When Cu1 Li1 O6 Ta2 [R3] is calculated with r2SCAN, the energy of formation is -2.59 eV/atom.
When a Ti<sub>i</sub> center in N2 Sr1 Ti1 [P4/nmm] is calculated with r2SCAN with HSE06 band edges (remark: further charges may be stable), the transition level above valence band (+1/0) is 1.95 eV and the transition level below conduction band (+1/0) is 0.01 eV.
We ran r2SCAN0 on F6 Na2 Sn1 [P4<sub>2</sub>/mnm] and found that its calculated least direct gap is 9.21 eV, its density is 3.68 g/cm³ and its energy above competing phases is -63 meV/atom. Experiment gives F6 Na2 Sn1 (tetragonal) a density of 3.64 g/cm³.
When Ga1 Pt1 Zn2 [P4/mmm] is calculated with r2SCAN+rVV10, the shear modulus is 42 GPa and the Young's modulus is 114 GPa.
We ran r2SCAN+U on Na4Cu3FeO8 [R-3m] and found that its Neel temperature is 172 K, its mean field temperature is 380 K, its Curie Weiss temperature is 244 K, its magnon bandwidth is 191 meV, its fastest magnon speed is 2.0 km/s and its slowest magnon speed is 1.1 km/s.
When Al4 Sc1 Ti1 [F-43m] is calculated with r2SCAN+SOC, the spin magnetisation is 0.11 T.
We ran r2SCAN on NiPd2AuAl4 [R-3m] and found that its field gradient Vzz (Ni) is 0.59 ×10²¹ V/m², its field gradient's asymmetry (Ni) is 0.00, its quadrupole coupling size (Ni) is 2.30 MHz, its highest NQR line (Ni) is 1.15 MHz, its field gradient Vzz (Pd) is 0.74 ×10²¹ V/m² and its field gradient's asymmetry (Pd) is 0.00.
When a (11-20)-oriented surface of Co3 Ni2 Pd1 [P3m1] (6.3 Å thick film) is calculated with HSE06, the work function is 4.14 eV.
We ran HSE06 on interstitial N next to interstitial N in 4H-SiC [P63mc] (remark: the host may rearrange around N_i–N_i(+2); N_i can rearrange into a lower defect) and found that its binding energy (positive if they attract) (N_i(+1) + N_i(+1) → N_i–N_i(+2)) is 3.78 eV.
We ran r2SCAN on ThCmO4 [I41/amd] and found that its hole mass (in the ab plane) is 1.4 m_e and its hole mass (along c) is 3.2 m_e.
When yttrium fluoride (010)/barium orthotitanate (10-1) is calculated with r2SCAN+rVV10, the work of separation is 1.08 J/m², the shortest distance across is 2.14 Å and the interface dipole is 1.63 eV.
We ran r2SCAN on F1 Gd1 O3 Se1 [P-1] and found that its field gradient Vzz (Gd) is 3.44 ×10²¹ V/m², its field gradient's asymmetry (Gd) is 0.87, its quadrupole coupling size (Gd) is 106 MHz, its highest NQR line (Gd) is 59.1 MHz, its field gradient Vzz (Se) is -35.7 ×10²¹ V/m² and its field gradient's asymmetry (Se) is 0.18.
When a (112)-oriented surface of Ag1 Na1 Pd2 [I4/mmm] is calculated with r2SCAN, the work function is 3.67 eV.
We ran r2SCAN with HSE06 band edges on an In<sub>Cd</sub> center in Ag2 Cd1 O4 [I4<sub>1</sub>/a] (equilibrated with the crystal's decomposition phases) (remark: further charges may be stable) and found that its formation energy with Fermi level in mid gap is -0.15 eV.
When Mg8 Ru1 Sn2 [Immm] is calculated with r2SCAN, the elastic constant (C11) is 113 GPa, the elastic constant (C12) is 37.9 GPa, the elastic constant (C13) is 10.6 GPa, the elastic constant (C22) is 66.7 GPa and the elastic constant (C23) is 46.3 GPa.
We ran HSE06 on Hf2 O8 Si1 Ti1 [I-4m2] (remark: doubtful: it includes the strain energy of another functional's geometry) and found that its energy of mixing from HfSiO4 and HfTiO4 in the I41/amd structure is 10.37 meV/atom.
We ran r2SCAN+rVV10 with HSE06 band edges on tin dioxide (100) grown on cubic gallium nitride (100), lattice match 2 and found that its valence offset (film less substrate) is -1.04 eV and its conduction offset (film less substrate) is -1.19 eV.
When a-GeTe (atomic ratio Ge:Te = 26:74) is calculated with r2SCAN+rVV10 (remark: a learned potential made the glass), the harmonic heat capacity (500 K) is 0.218 J/(g K) and the harmonic heat capacity (600 K) is 0.218 J/(g K).
When Al3 Fe8 Nb1 [P3m1] is calculated with r2SCAN, the states at the Fermi level is 0.56 per eV per atom.
When the Co<sub>2</sub>FeAl (100)/strontium tungstate (001) contact is calculated with r2SCAN+rVV10 with HSE06 band edges (remark: this method failed a lab check: a barrier's change between two metals on one substrate), the electron barrier is 1.06 eV and the hole barrier is 4.89 eV.
When Zr6Zn23Si [Fm-3m] is calculated with r2SCAN, the permittivity at 633 nm (ε1) is 4.6 and the permittivity at 633 nm (ε2) is 24.
We ran r2SCAN+rVV10 on a-Zn<sub>15.4</sub>In<sub>10.3</sub>Sn<sub>9.4</sub>Mg<sub>7.7</sub>O<sub>57.3</sub> (remark: a learned potential made the glass) and found that its harmonic heat capacity (100 K) is 0.193 J/(g K), its harmonic heat capacity (150 K) is 0.284 J/(g K), its harmonic heat capacity (200 K) is 0.355 J/(g K), its harmonic heat capacity (250 K) is 0.406 J/(g K), its harmonic heat capacity (300 K) is 0.443 J/(g K) and its harmonic heat capacity (400 K) is 0.488 J/(g K).
When a (10-1)-oriented surface of Hg1 Rb1 Sb1 Se3 [P2<sub>1</sub>/c] is calculated with r2SCAN+rVV10, the surface energy is 0.36 J/m2.
When recoil-free γ-ray resonance absorption by antimony-121 in O6 Ru1 Sb1 Sc1 [P4<sub>2</sub>nm] is calculated with r2SCAN, the isomer shift against InSb (Sb) is 7.08 mm/s, the quadrupole coupling (Sb) is -2.86 mm/s, the field gradient Vzz (Sb) is 6.53 ×10²¹ V/m² and the field gradient's asymmetry (Sb) is 0.19.